DFT results

Formula	Space group	Method	Remark	Result
Pb2Sn2SeSTe2	Pmm2	SG4	-	volume of the conventional unit cell 231.3 Å³; number of atoms in the cell 8; volume per atom 28.91 Å³
ordered Zn0.25Hg0.75S	Amm2	r²SCAN	-	volume of the unit cell 407.4 Å³; number of atoms in the cell 16; volume per atom 25.46 Å³
Ba2Fe7O18	P-1	r2SCAN+U	-	cell volume V (Z = 1) 297.3 Å³
ZnInGaGeAs4	I-4	HSE	-	cell volume 386.6 Å³; number of atoms in the cell 16
chalcopyrite beryllium silicon nitride	-	HSE	-	unit cell volume (16 atoms) 132.3 Å³; volume per atom 8.269 Å³
SrHgF4	P4/mmm	r²SCAN	-	volume of the conventional unit cell 91.14 Å³; number of atoms in the cell 6
Sr2CoSi2O7	C2/c	r2SCAN+U	-	unit cell volume 655.2 Å³; number of formula units Z 4
Th2Mn6CoNiP24	R-3	r²SCAN	-	unit-cell volume (hexagonal axes) 1465 Å³; number of atoms in the cell 102
KZr2Ir2Pt2AlAs2	R3m	r²SCAN	-	unit cell volume (hexagonal axes) 615.9 Å³; number of atoms in the cell 30
Ba4GeBr4	P-43m	LDA	-	cell volume (9 atoms) 393.6 Å³
Ru2Rh	P-3m1	GGA-PBE	-	conventional cell volume 41.87 Å³; number of atoms in the cell 3
AlW3N6	P63/mcm	r²SCAN	-	volume of the unit cell 218.8 Å³; number of atoms in the cell 20
MgTiO2	Cm	r2SCANh	-	cell volume V 229.0 Å³; number of formula units Z 6; volume per atom 9.540 Å³
SrNiSn2Ge	I4mm	MACE-MPA-0 (machine-learned potential)	-	volume of the unit cell (10 atoms) 234.5 Å³
CuAgGaBO4	I-4	GGA-PBEsol	-	unit cell volume 164.9 Å³; number of formula units Z 2
TiIr5	Cmmm	r²SCAN	-	unit cell volume 171.3 Å³; number of formula units Z 2; volume per atom 14.28 Å³
Mn2NAs	P-6m2	RPBE	doubtful	unit-cell volume 45.34 Å³; number of atoms in the cell 4
Y5InSe4	I4/m	r2SCAN+D3(BJ)-ATM	-	unit cell volume 498.8 Å³; number of formula units Z 2
Zr2Mn3Fe	Ama2	r²SCAN	-	cell volume 385.0 Å³; number of atoms in the cell 24; volume per atom 16.04 Å³
LaIrIn2	Cmcm	r²SCAN	-	unit-cell volume 374.2 Å³; number of formula units Z 4
Sb3TeAt7	P3m1	r2SCAN+rVV10	-	unit cell volume 458.4 Å³; number of formula units Z 1
TiMnB4	P6/mmm	r²SCAN	-	unit cell volume (6 atoms) 48.90 Å³
BaTaO3	Pm-3m	GGA-PBEsol	-	volume of the unit cell 67.45 Å³; number of atoms in the cell 5
BaFeRuGe2	I-4m2	r²SCAN	-	volume of the unit cell (10 atoms) 211.5 Å³
Sc4Hf3ZrIr4Co4	P-43m	PET-OMat-S (machine-learned potential)	-	unit cell volume 266.4 Å³; number of formula units Z 1
Cs2Pb2Cl3I3	Pmmm	PET-OMAD-S+D3(BJ) (machine-learned potential)	-	unit cell volume (10 atoms) 403.7 Å³
type-I clathrate Ba4Au3Ge20	-	PBE+D3	-	volume of the conventional unit cell 1270 Å³; number of formula units Z 2; volume per atom 23.52 Å³
In2Al3Sb5	R-3m	MACE-MPA-0 (machine-learned potential)	-	unit-cell volume (hexagonal axes) 774.7 Å³; number of formula units Z 3
L21 Ru2VGe	-	r2SCAN+rVV10	-	cell volume V (Z = 4) 212.5 Å³
ScGaO3	C2/m	SevenNet-l3i5 (machine-learned potential)	-	cell volume V 227.6 Å³; number of atoms in the cell 20
HfMo3Zr2C2N4	Amm2	HSE	-	unit cell volume (24 atoms) 265.9 Å³
Au2Cu	C2/m	r2SCAN+rVV10	-	unit cell volume (6 atoms) 91.79 Å³